Calculated properties

[DFT-r2SCAN] NaSr7Ru2O12 [R32, No. 155]: formation energy = -2.50 eV/atom
[DFT-r2SCAN] YIn4GaN6 [Pmc21, No. 26]: formation energy = -0.44 eV/atom
[r2SCAN+rVV10] Ag2BeCl4 [I-42m, No. 121]: formation energy = -1.08 eV/atom
[DFT-HSE06] Al4NP2As [Pmm2, No. 25] (remark: doubtful: it includes the strain energy of another functional's geometry): formation energy = -0.73 eV/atom